DFT results

r²SCAN gives Sn_In-Ge_In in c-indium oxide an Eb for Ge_In^+1 + Sn_In^+1 -> (Ge_In-Sn_In)^+2 (positive if bound) of -0.42 eV.

HSE06 predicts that Mg_Zr-Cl_O in monoclinic zirconia (remark: the host may rearrange around Cl_O(+3)) has an Eb for Cl_O^+3 + Mg_Zr^0 -> (Cl_O-Mg_Zr)^+3 (positive if bound) of 1.56 eV.

PBE0 predicts that La_Al-Ca_Al in alpha-alumina (remark: the host may rearrange around Ca_Al–La_Al(+1)) has an Eb for Ca_Al^0 + La_Al^+1 -> (Ca_Al-La_Al)^+1 (positive if bound) of 0.67 eV.

r²SCAN predicts that N_O-Ge_La in A-type lanthanum oxide (remark: the host may rearrange around N_O(+1)) has an Eb for Ge_La^+1 + N_O^+1 -> (Ge_La-N_O)^+2 (positive if bound) of 1.18 eV.

HSE06 predicts that Mg_Hf-Al_Hf in ordered Hf0.5Zr0.5O2 (space group Pc) (compositionally ordered alloy) (remark: the host may rearrange around Al_Hf–Mg_Hf(-1)) has an Eb for Al_Hf^0 + Mg_Hf^-1 -> (Al_Hf-Mg_Hf)^-1 (positive if bound) of 1.44 eV.

r²SCAN predicts that F on O's site next to Mg on Ti's site in rutile TiO2 (space group P42/mnm) (remark: sensitive to the host's soft mode) has an Eb for F_O^+1 + Mg_Ti^-2 -> (F_O-Mg_Ti)^-1 (positive if bound) of 0.22 eV.

HSE06 predicts that Ge_Si-Ge_Si in beta-silicon nitride (remark: Ge_Si–Ge_Si(-4) has rearranged away from the named sites; Ge_Si–Ge_Si(-4) may not be converged; some electrons of Ge_Si–Ge_Si(-4) may be the host's own) has an Eb for Fermi level at the conduction band minimum (positive if bound) of -1.47 eV.

r²SCAN predicts that Si_Ge-N_O in rutile germanium dioxide (space group P4_2/mnm) (remark: N_O–Si_Ge(+4) has rearranged away from the named sites; the host may rearrange around N_O(+4)) has an Eb for N_O^+4 + Si_Ge^0 -> (N_O-Si_Ge)^+4 (positive if bound) of 1.61 eV.